Simulation summary

Formula  Space group  Case  Functional  Remark  Result
BaSSe2Zr  Pnma, no. 62  -  r²SCAN+rVV10  -  incompressibility 55 GPa
CoAgAl6  R-3  -  HISS+SOC  -  calculated electronic band gap 0.0 eV
half-Heusler TiCoAs  F-43m  -  DFT (r2SCAN)  -  Kurtz–Perry effective second-harmonic generation coefficient dKP 6.81 pm/V; largest nonlinear optical coefficient d with fundamental and second harmonic polarised in the same direction 9.30 pm/V; RI 4.201; nonlinear optical Miller delta δM 0.001 pm/V
O6Si2Sn  C2/c, no. 15  -  hybrid DFT (HSE06)  -  ε∞ 2.83; RI 1.68; birefringence 0.010; below-bandgap Fresnel reflectance 0.065; αe 9.87 Å³ per formula unit
amorphous Ge18S58Se24  -  -  r²SCAN+rVV10  a learned potential made the glass  specific mass 2.98 g cm⁻³
Tl2TaCl6  C2/m  -  r²SCAN+rVV10  -  shortest Ta–Cl distance 2.36 Å; shortest Tl–Cl distance 3.27 Å
SrRhBi  Pnma  -  r²SCAN+rVV10  -  reflectivity (450 nm) 34 %; reflectivity (550 nm) 32 %; reflectivity (633 nm) 38 %; reflectivity (650 nm) 40 %
monoclinic HfO2  P21/c  S on O's site next to interstitial Li  hybrid DFT (HSE06)  S_O–Li_i(+7) may not be converged; the host may rearrange around S_O–Li_i(+7); S_O(+8) may not be converged; a level of S_O–Li_i may be missing  Eb for Fermi level at the host's own trapped hole's level (energy released on pairing) -1.81 eV
trisilicon tetranitride  P6_3/m, no. 176  interstitial Zr (Zr_{i}) diffusion, β-phase, q=+2, unpaired electrons: 2  DFT (r2SCAN)  -  migration energy along [0 0 1] 0.73 eV
Li3NaO12Ta4  Im-3, no. 204  -  DFT (PBEsol)  -  volumetric mass density 7.374 g cm⁻³; mean NN distance 2.032 Å; a-axis lattice constant 7.561 Å; mean bond length between the Na site and its 12 nearest neighbours 2.679 Å
Cl4FeH  P2_1/m, no. 11  -  r²SCAN+U+rVV10  -  Fe-site Vzz -7.05 ×10²¹ V/m²; Fe quadrupolar asymmetry parameter ηQ 0.69; H-site Vzz 2.54 ×10²¹ V/m²; H quadrupolar asymmetry parameter ηQ 0.02; absolute value of eQV_zz/h at the hydrogen nucleus 0.175 MHz; highest nuclear quadrupole resonance frequency of hydrogen 0.132 MHz
wurtzite boron antimonide  -  -  DFT (r2SCAN)  -  atomic volume 18 Å³ per atom
PdSn6Sr  Amm2, no. 38  -  DFT (r2SCAN)  -  total DOS at the Fermi energy calculated with SOC 0.43 per eV per atom
Br2HHo  P6_3/mmc, no. 194  -  HSE06+D3  -  volumetric mass density 6.51 g cm⁻³; energy above the convex hull of competing phases -63 meV atom⁻¹
HoLaS4Tl2  P2/m, no. 10  -  hybrid DFT (HSE06)  4f levels left out  calculated electronic band gap 2.2 eV
HfN2Sc2  R-3m, no. 166  -  DFT (r2SCAN)  -  density of states at the Fermi energy 0.37 per eV per atom